Computed values

pentanickel tetraphosphide (No. 186)
functional: r2SCAN
bulk modulus: 186 GPa

barium gadolinium oxide BaGd2O4 (No. 62), for T = 300 K
functional: r2SCAN
median vg of heat-carrying phonons along the κ_max direction: 1.9 km s⁻¹
median τph (heat carriers, highest-κ direction): 6.0 ps

ZrAgSn (F-43m)
functional: PET-OMat-S (machine-learned potential)
volume: 23.1 A^3/atom

Mg2CoBr6 (P-31m)
functional: r2SCAN+U+rVV10 shifted to the HSE06 gap
RI (long-wavelength limit): 1.88
electronic part of the relative permittivity (εel): 3.54
refractive index at 589 nm: 1.92
long-wavelength birefringence: 0.034
refractive-index anisotropy at 589 nm: 0.037
Vd: 32